First-principles data

## Tl3Sn2TaS6 in C2/m
r2SCAN+rVV10 results
electron occupation of the 5d subshell per tantalum atom: 3.6
electron occupation of the 3p subshell per sulfur atom: 4.6
occupied S 3p band centre relative to the VBM: -3.68 eV

## Sr2MnPd3Sn4 in P-4m2, No. 115
DFT (r2SCAN) results
electron occupation of the 5p subshell per tin atom: 3.1
band center ε_5p − EF of occupied Sn states: -2.57 eV

## Mg4ZnIn4 in I4/mmm, No. 139
DFT (r2SCAN) results
electron occupation of the 3d subshell per zinc atom: 10
band center ε_3d − EF of occupied Zn states: -7.51 eV
electron occupation of the 5s subshell per indium atom: 1.5
band center ε_5s − EF of occupied In states: -5.21 eV
electron occupation of the 5p subshell per indium atom: 2.6
band center ε_5p − EF of occupied In states: -3.16 eV

## Au5Sn in P-1, No. 2
DFT (r2SCAN) results
electron occupation of the 5d subshell per gold atom: 9.7
band center ε_5d − EF of occupied Au states: -4.53 eV
electron occupation of the 5s subshell per tin atom: 1.7
band center ε_5s − EF of occupied Sn states: -7.38 eV
electron occupation of the 5p subshell per tin atom: 2.8
band center ε_5p − EF of occupied Sn states: -4.37 eV